{"formula": "G-type La2Si2O7", "case": "at 300 kelvin", "xc": "r²SCAN", "frequency below which heat is carried (50%) [cm-1]": 49, "frequency below which heat is carried (90%) [cm-1]": 310}